Simulation summary

Crystal & Method & Average LO phonon energy [meV] \\
\hline
beta-diboron trioxide & r2SCAN & 154 \\